Computed values

CdHg2STe2 [#21]
functional: Stillinger-Weber (force field)
remark: doubtful: it relaxed to a cell whose proportions differ from the given one's by over 8%
bulk modulus: 40 GPa

La4As2TeSe [#10]
functional: r²SCAN+rVV10
bulk modulus: 69 GPa

CaPd2Si2 [I4/mmm]
functional: DFT-r2SCAN
bulk modulus: 114 GPa

RhCu5Au4 [#123]
functional: DFT-r2SCAN
bulk modulus: 167 GPa

CoFeSe2 [#115]
functional: r²SCAN+rVV10
bulk modulus: 30 GPa

CuIrO4 [#65]
functional: DFT-r2SCAN
bulk modulus: 210 GPa

Zr4Co3Ir [Pmmm]
functional: DFT-r2SCAN
bulk modulus: 151 GPa

FeSn2F6 [#2]
functional: r²SCAN+U+rVV10
bulk modulus: 30 GPa

HgGaCl3 [#4]
functional: r²SCAN+rVV10
bulk modulus: 16 GPa

BaZrGe3O9 [#188]
functional: DFT-r2SCAN
bulk modulus: 96 GPa

monoclinic bismuth manganese trioxide [#15]
functional: r²SCAN+U
bulk modulus: 105 GPa

Ca2SeS [#123]
functional: DFT-r2SCAN
bulk modulus: 56 GPa

BaCu2B2 [#139]
functional: DFT-PBEsol
bulk modulus: 77 GPa

Rb2TaSCl5 [I4mm]
functional: rev-vdW-DF2
bulk modulus: 17 GPa

Lu2VAsO8 [#119]
functional: DFT-PBEsol
bulk modulus: 146 GPa

LaLu2Zn [P4mm]
functional: DFT-PBEsol
bulk modulus: 49 GPa